TaTeSe4 in Cmc21 by optB86b-vdW -> density 6.87 g/cm³, states at Fermi level 0.40 per eV per atom
YAlGeO5 in Pbam by r²SCAN -> density 5.27 g/cm³, energy above competing phases 16 meV/atom, cohesive energy 6.22 eV/atom
Al₃Pr₄Si₅ in Pmm2, orthorhombic by r²SCAN -> density 4.97 g/cm³, energy above competing phases 4 meV/atom, states at Fermi level 0.27 per eV per atom
NbLaO₄ in I4₁/amd, tetragonal by GGA-PBEsol -> density 5.05 g/cm³; vs observed: NbLaO4 (monoclinic, C2/c): density 5.906 g/cm³ (powder, X-ray density, XRD unit cell)
CrNaH₄ in R3, rhombohedral by r²SCAN -> density 1.73 g/cm³, cohesive energy 2.39 eV/atom
ZnNiC₄N₄ in Cccm, orthorhombic, without spin polarization by r²SCAN -> density 2.18 g/cm³, cohesive energy 5.39 eV/atom
InBaSiH in R3̄m, rhombohedral by r2SCAN+rVV10 -> density 4.69 g/cm³, energy above competing phases 99 meV/atom, cohesive energy 3.40 eV/atom, states at Fermi level 0.04 per eV per atom
Cu2B3S4 in R3m by GGA-PBE -> density 3.66 g/cm³, energy above competing phases 101 meV/atom, cohesive energy 4.44 eV/atom
IrCeGe in I4₁md, tetragonal by r²SCAN -> density 10.35 g/cm³, energy above competing phases 46 meV/atom, cohesive energy 5.88 eV/atom, states at Fermi level 1.24 per eV per atom
WMn₄S₈ in Cm, monoclinic by r²SCAN -> density 4.25 g/cm³, energy above competing phases 125 meV/atom, cohesive energy 4.21 eV/atom
ScRe2O6 in P42/mnm by r²SCAN -> density 8.33 g/cm³, cohesive energy 6.22 eV/atom, states at Fermi level 0.234 per eV per atom
Co₃Na₂F₁₂ in P1, triclinic by r2SCAN+U -> density 3.54 g/cm³
Hf6Ti7B16 in Immm by r²SCAN -> density 8.27 g/cm³, energy above competing phases 46 meV/atom, cohesive energy 6.75 eV/atom, states at Fermi level 0.41 per eV per atom
cubic quadruple perovskite Mn₇HgO₁₂ by r²SCAN -> density 6.44 g/cm³, cohesive energy 4.73 eV/atom, states at Fermi level 0.131 per eV per atom
NiBe6BC2 in I4/mmm, no spin by r²SCAN -> density 3.42 g/cm³, cohesive energy 4.99 eV/atom, states at Fermi level 0.18 per eV per atom
RuLaCa₂O₆ in P2₁, monoclinic by r²SCAN -> density 5.22 g/cm³, energy above competing phases -19 meV/atom, cohesive energy 5.86 eV/atom
Ba2OIF in Cmme by r2SCAN+rVV10 -> density 5.19 g/cm³, energy above competing phases -50 meV/atom, cohesive energy 5.06 eV/atom
K₂TeS₂ in Cmc2₁, orthorhombic by r2SCAN+rVV10 -> density 3.13 g/cm³, energy above competing phases -27 meV/atom, cohesive energy 3.08 eV/atom
In₂YbSe₄ in Cccm, orthorhombic by r2SCAN+rVV10 -> density 6.38 g/cm³, energy above competing phases 40 meV/atom, cohesive energy 3.72 eV/atom
CuFeO₅As in Pnma, orthorhombic by r²SCAN -> density 4.83 g/cm³, energy above competing phases 20 meV/atom, cohesive energy 4.50 eV/atom
CeSi₅ in Immm, orthorhombic by GGA-PBE -> density 4.42 g/cm³, energy above competing phases 81 meV/atom, cohesive energy 4.77 eV/atom, states at Fermi level 0.63 per eV per atom
UBaO₄ in Pbcm, orthorhombic by r²SCAN -> density 7.49 g/cm³, energy above competing phases -70 meV/atom, cohesive energy 6.59 eV/atom; vs observed: density 7.56 g/cm³ (orthorhombic, 298 K)
MoMnNd₂O₆ in P2₁/c, monoclinic by r2SCAN+U -> density 6.88 g/cm³, energy above competing phases 12 meV/atom
monoclinic TaRbO₃ in C2/m, monoclinic by r²SCAN -> density 6.27 g/cm³, cohesive energy 6.30 eV/atom
TlAu₃K₂ in P6₃/mmc, hexagonal by GGA-PBEsol -> density 10.00 g/cm³, states at Fermi level 0.47 per eV per atom
Rb3RuO4 in P-1 by r²SCAN -> density 4.46 g/cm³, energy above competing phases -41 meV/atom, cohesive energy 3.89 eV/atom
GdBi(PO4)2 in I-4m2 by r²SCAN -> density 6.04 g/cm³, energy above competing phases 17 meV/atom, cohesive energy 5.63 eV/atom
Sb₂O₃ in Ama2, orthorhombic by GGA-PBE -> density 4.31 g/cm³, energy above competing phases 6 meV/atom, cohesive energy 4.23 eV/atom; vs observed: Sb2O3 (phase not stated): density 5.76 g/cm³ (one of two listed values), cohesive energy 4.14 eV per atom (heats of formation)
NeP₂ in P6₃/mmc, hexagonal by r2SCAN+D4 -> density 2.00 g/cm³, energy above competing phases 61 meV/atom
AlN in Fm-3m by r2SCAN+rVV10 -> density 4.15 g/cm³, cohesive energy 5.80 eV/atom; vs observed: AlN (P63mc): cohesive energy 267.8 kcal/mol; AlN (hexagonal, P63mc): density 3.2 g/cm³
K4PbO3 in P-1 by r²SCAN -> density 3.74 g/cm³, energy above competing phases 20 meV/atom, cohesive energy 3.19 eV/atom
Cr2TaO6 in P42/mnm by r2SCAN+U+rVV10 -> density 6.82 g/cm³, energy above competing phases 16 meV/atom, states at Fermi level 0.21 per eV per atom